DFT results

With r²SCAN, we obtain for a v_Cu× center in L21 AlTiCu₂ (at the Cu-rich extreme) a defect formation energy (no ionic relaxation) of 1.06 eV and a total magnetic moment change ΔM of 0.0 μ_B. With PET-MAD-S 1.6 (machine-learned potential), we obtain for Pd5Ag2Au (Cmmm) an average volume per atom of 15.8 Å3/atom. With r²SCAN, we obtain for Pt₄HfCa₃ (No. 123) a calcium 3d density of states at the Fermi energy per eV per calcium atom of 0.20, a hafnium 5d density of states at the Fermi energy per eV per hafnium atom of 0.91 and a platinum 5d density of states at the Fermi energy per eV per platinum atom of 0.21. With HSEsol, we obtain for the chalcopyrite GaCuSe₂(110) surface (No. 122) (film 7.9 angstroms in thickness) a calculated smallest valence-to-conduction band gap at the same k-point of 2.076 eV. Measurements on bulk GaCuSe2 (chalcopyrite, I-42d) find a band gap of 1.73 eV (low temperature). With r2SCAN with spin–orbit coupling, we obtain for Rh2Pd3Pt2 (C2/m) a magnetization due to electron spin of 0.52 T. Calculations on ZrAl₂Y₂Ba₅O₁₃ (No. 194) with r²SCAN yield a Vzz(Zr) of -3.42 ×10²¹ V/m², a quadrupole asymmetry parameter for zirconium of 0.00, a magnitude of e²qQ/h at the Zr site of 14.6 MHz and a highest NQR transition frequency for Zr of 4.37 MHz. With r2SCAN+U, we obtain for orthorhombic CuBa₂Tl₂O₆ (No. 64) a Vzz(Tl) of -68.8 ×10²¹ V/m², a quadrupole asymmetry parameter for thallium of 0.18, a Vzz(Ba) of 1.11 ×10²¹ V/m², a quadrupole asymmetry parameter for barium of 0.88, a magnitude of e²qQ/h at the Ba site of 6.34 MHz and a highest NQR transition frequency for Ba of 3.56 MHz. Calculations on Mo₂Nb₂Zr (No. 63) with r²SCAN yield a Nb–Mo nearest-neighbor distance of 2.69 Å and a Zr–Mo nearest-neighbor distance of 2.83 Å. With r²SCAN, we obtain for Al₂CuPd₆ (No. 136) a Pd–Cu nearest-neighbor distance of 2.52 Å and a Pd–Al nearest-neighbor distance of 2.59 Å. With r²SCAN, we obtain for ZnPd₉Sb₂ (No. 123) a reflectance at 450 nm of 65 %, a reflectance at 550 nm of 65 %, a reflectance at 633 nm of 64 % and a reflectance at 650 nm of 64 %. With r²SCAN, we obtain for Hg4CdF10 (I4/m) an E(VB) − E(VB−1) of 0.00 eV. With r2SCAN+rVV10 with HSE06 band edges, we obtain for Li on Mg's site in La2MgZnTe5 (Cmc21) an acceptor ionization energy (0/-) of 0.02 eV and a (0/-) level's depth below the conduction band minimum of 1.36 eV.